Compound	Space group	Case	Method	Remark	Result
potassium nickel(IV) periodate	P312	hole transport	r2SCAN + spin-orbit coupling	The holes are so heavy that they may hop rather than move in bands, which the calculation assumes	thermoelectric power (TEP) at 900 K with doping of 1e+18 per cubic centimetre 825 μV/K; thermoelectric power (TEP) at 900 K with doping of 1e+19 per cubic centimetre 633 μV/K; thermoelectric power (TEP) at 900 K with doping of 1e+20 per cubic centimetre 434 μV/K; thermoelectric power (TEP) at 900 K with doping of 1e+21 per cubic centimetre 236 μV/K
ordered Rb0.2Na0.8I	C2/m	neutral interstitial Na, 30-atom host supercell, chemical potentials taken from the elemental phases	DFT-LDA	doubtful: it includes the strain energy of another functional's geometry	formation enthalpy 1.2 eV
Tl2Sn2S3	C2/m	-	DFT (PBEsol)	-	incompressibility 31 GPa
NdSF	P4/nmm	Br on S's site, in the growth that favours it most	r2SCAN with HSE06 band edges	further charges may be stable	defect formation energy ΔHD,q (q = +1, EF = EV) -2.22 eV; defect formation energy ΔHD,q (q = 0, EF = EV) -0.09 eV
BaGaAlSe4	P4/nbm	-	r2SCAN+rVV10 and r2SCAN	-	average ħω_LO 25 meV
La12Ni6Te	Im-3	-	r2SCAN meta-GGA	-	reflectivity at 450 nm 49 %; reflectivity at 550 nm 54 %; reflectivity at 633 nm 55 %; reflectivity at 650 nm 55 %
Zr2CuSb3	P-4m2	-	SCAN	-	calculated VBM–CBM gap 0.0 eV
Ni2HfGa(110) surface	Fm-3m	-	r2SCAN meta-GGA	-	r²SCAN adsorption energy E_ads of molecularly adsorbed NH3 -1.37 eV
BaAl2P2	P21/c	-	r2SCAN meta-GGA	-	mean Ba Bader volume 27.6 Å³; mean Al Bader volume 11.7 Å³; mean P Bader volume 35.4 Å³
Ac2BrF5	Immm	-	r2SCAN meta-GGA	-	electron effective mass mn* (density of states) 0.45 mₑ; 300 K effective density of conduction-band states NC 7.5e+18 cm⁻³; energy offset of the second conduction band from the first 1.31 eV; hole eff. mass 7.7 mₑ; density-of-states mass md* for holes 11 mₑ; Nv at room temperature 9.1e+20 cm⁻³
Sc2HBr3	C2/m	-	r2SCAN+rVV10	-	spin polarization of the current 100 %
BN	-	Mg migration by the interstitial mechanism, zinc-blende, charge +2	HSE06 hybrid DFT	this method missed its lab check	three-dimensional diffusion barrier 1.30 eV